{"compound": "Ga5As2Sb3", "space_group": "I-4m2", "method": "DFT (LDA)", "volume of the conventional unit cell (20 atoms) [Å³]": 509.9}
{"compound": "AlIrF6", "space_group": "R-3", "method": "PET-OMAD-S (machine-learned potential)", "conventional cell volume (hexagonal axes, 24 atoms) [Å³]": 278.9}
{"compound": "HfSiTe4", "space_group": "Cmc21", "method": "HSE06+D3", "unit-cell volume (Z = 4) [Å³]": 636.7, "volume per atom [Å³]": 26.53}
{"compound": "Y3ZnNiCuAl3", "space_group": "P-6", "method": "MS0", "remark": "doubtful: it relaxed to a cell whose proportions differ from the given one's by over 8%", "unit cell volume [Å³]": 172.2, "number of formula units Z": 1}
{"compound": "Pd3Au3In2", "space_group": "Pmmm", "method": "DFT-r2SCAN", "unit-cell volume (8 atoms) [Å³]": 136.7}
{"compound": "AgAuI2", "space_group": "I-42d", "method": "r²SCAN+rVV10", "unit cell volume [Å³]": 539.7, "number of formula units Z": 4}
{"compound": "Pt7Ni2", "space_group": "P-31m", "method": "DFT-r2SCAN", "unit cell volume [Å³]": 131.0, "number of formula units Z": 1}
{"compound": "SrI2", "space_group": "Pnma", "method": "DFT-PBE", "unit cell volume (Z = 4) [Å³]": 539.5, "volume per atom [Å³]": 44.96}
{"compound": "NiPdPtGe", "space_group": "Fmmm", "method": "DFT-r2SCAN", "conventional cell volume (32 atoms) [Å³]": 439.4}
{"compound": "CsNdCuTe3", "space_group": "Cmc21", "method": "optB86b-vdW", "unit cell volume (48 atoms) [Å³]": 1612, "volume per atom [Å³]": 33.59}
{"compound": "YCuSn", "space_group": "P63mc", "method": "DFT-PBEsol", "unit cell volume [Å³]": 124.8, "number of atoms in the cell": 6}
{"compound": "InGa4P5", "space_group": "Imm2", "method": "DFT-PBEsol", "unit cell volume [Å³]": 421.6, "number of formula units Z": 2}
{"compound": "FePtPdNi5", "space_group": "P4/mmm", "method": "EAM (force field)", "volume of the conventional unit cell [Å³]": 94.57, "number of formula units Z": 1}
{"compound": "WReS2Se2", "space_group": "Pm", "method": "PBE+D3(BJ)", "unit cell volume (Z = 2) [Å³]": 221.0}
{"compound": "Ge4SSeTe2", "space_group": "Pm", "method": "rev-vdW-DF2", "volume of the conventional unit cell [Å³]": 201.8, "number of formula units Z": 1}
{"compound": "Th3PuO8", "space_group": "R-3m", "method": "DFT-r2SCAN", "cell volume (hexagonal axes) [Å³]": 514.1, "number of atoms in the cell": 36}
{"compound": "delta′-NbN", "space_group": "P63/mmc", "method": "PET-MAD-S 1.6 (machine-learned potential)", "volume of the conventional unit cell (Z = 2) [Å³]": 42.88}
{"compound": "Ba4CuO5", "space_group": "Immm", "method": "DFT-r2SCAN", "unit cell volume [Å³]": 374.6, "number of formula units Z": 2}
{"compound": "K2CdPbO4", "space_group": "P2/m", "method": "DFT-HSE06", "conventional cell volume (Z = 1) [Å³]": 123.1}
{"compound": "NbRh", "space_group": "P4/mmm", "method": "PET-OMAD-S (machine-learned potential)", "unit cell volume (2 atoms) [Å³]": 30.61, "volume per atom [Å³]": 15.31}
{"compound": "rock salt LaTe", "space_group": "Fm-3m", "method": "WC", "unit cell volume [Å³]": 261.8, "number of atoms in the cell": 8, "volume per atom [Å³]": 32.72}
{"compound": "CdSe", "space_group": "Fm-3m", "method": "DFT-r2SCAN", "volume of the conventional unit cell [Å³]": 183.8, "number of atoms in the cell": 8}
{"compound": "Pd2Ge", "space_group": "I4/mmm", "method": "DFT-r2SCAN", "cell volume [Å³]": 98.64, "number of formula units Z": 2, "volume per atom [Å³]": 16.44}
{"compound": "InSiCN", "space_group": "P3m1", "method": "DFT-PBEsol", "unit-cell volume [Å³]": 49.98, "number of formula units Z": 1}
{"compound": "CeN", "space_group": "P63mc", "method": "DFT-r2SCAN", "cell volume (Z = 2) [Å³]": 78.68}
{"compound": "Ba3As2P", "space_group": "P-62m", "method": "DFT-PBEsol", "conventional cell volume (Z = 2) [Å³]": 405.6, "volume per atom [Å³]": 33.80}
{"compound": "Y3PdGe3", "space_group": "C2/m", "method": "DFT-r2SCAN", "unit cell volume (Z = 4) [Å³]": 599.2, "volume per atom [Å³]": 21.40}
{"compound": "Al2AsSb", "space_group": "Pmn21", "method": "PET-OMat-S (machine-learned potential)", "volume of the unit cell [Å³]": 213.4, "number of formula units Z": 2}
{"compound": "murashkoite (FeP)", "method": "DFT-r2SCAN", "unit-cell volume [Å³]": 90.64, "number of formula units Z": 4}
{"compound": "MoCo2Pt", "space_group": "I-4m2", "method": "EAM (force field)", "unit-cell volume (8 atoms) [Å³]": 105.4}
{"compound": "CaSn2Te3", "space_group": "Immm", "method": "DFT (LDA)", "volume of the unit cell [Å³]": 372.2, "number of atoms in the cell": 12, "volume per atom [Å³]": 31.02}
{"compound": "cubic CaZrO3", "space_group": "Pm-3m", "method": "DFT-PBEsol", "volume of the conventional unit cell (Z = 1) [Å³]": 68.95}